crystal; theory; result
Si(111)/Si2N2O(010) interface; r2SCAN+rVV10 with HSE06 band edges; "band offset VBM(Si) − VBM(Si2N2O) 2.36 eV; band offset CBM(Si) − CBM(Si2N2O) -3.18 eV"
CdTe(110)/ZrMo2O8(001) interface; r2SCAN+rVV10 with HSE06 band edges; "band offset VBM(CdTe) − VBM(ZrMo2O8) 3.03 eV; band offset CBM(CdTe) − CBM(ZrMo2O8) -0.00812 eV"
AlWO4(20-1)/tetragonal BaTiO3(110) interface; r2SCAN+rVV10 with HSE06 band edges; "band offset VBM(AlWO4) − VBM(BaTiO3) 0.258 eV; band offset CBM(AlWO4) − CBM(BaTiO3) -0.697 eV"
CuGaSe2(110)/SiC2N4(110) interface; r2SCAN+rVV10 with HSE06 band edges; "band offset VBM(CuGaSe2) − VBM(SiC2N4) 2.96 eV; band offset CBM(CuGaSe2) − CBM(SiC2N4) -1.24 eV"
LuPO4(100)/InAs(110) interface; r2SCAN+rVV10 with HSE06 band edges; "band offset VBM(LuPO4) − VBM(InAs) -3.78 eV; band offset CBM(LuPO4) − CBM(InAs) 4.22 eV"
Bi2Te2Se(0001)/Bi2Te2S(0001) interface; r2SCAN+rVV10 with HSE06 band edges; "band offset VBM(Bi2Te2Se) − VBM(Bi2Te2S) -0.0283 eV; band offset CBM(Bi2Te2Se) − CBM(Bi2Te2S) 0.0344 eV"
CuInSe2(110)/BeTe(110) interface; r2SCAN+rVV10 with HSE06 band edges; band offset VBM(CuInSe2) − VBM(BeTe) -0.09 eV
Li3NbO4(110)/Pb2O3(10-1) interface; r2SCAN+rVV10 with HSE06 band edges; "band offset VBM(Li3NbO4) − VBM(Pb2O3) -1.10 eV; band offset CBM(Li3NbO4) − CBM(Pb2O3) 2.39 eV"
cubic ZrO2(110)/AlSb(110) interface; r2SCAN+rVV10 with HSE06 band edges; "band offset VBM(ZrO2) − VBM(AlSb) -4.06 eV; band offset CBM(ZrO2) − CBM(AlSb) -0.614 eV"
CaZnF4(112)/YF3(101) interface; r2SCAN+rVV10 with HSE06 band edges; "band offset VBM(CaZnF4) − VBM(YF3) 1.02 eV; band offset CBM(CaZnF4) − CBM(YF3) -1.47 eV"
F-43m GaP(110) on I-42d CuGaS2(110); r2SCAN+rVV10 with HSE06 band edges; band offset VBM(GaP) − VBM(CuGaS2) 0.27 eV
Pnma Mg2SiO4(100) on P63/mmc MoSe2(0001); r2SCAN+rVV10 with HSE06 band edges; "band offset VBM(Mg2SiO4) − VBM(MoSe2) -1.06 eV; band offset CBM(Mg2SiO4) − CBM(MoSe2) 4.32 eV"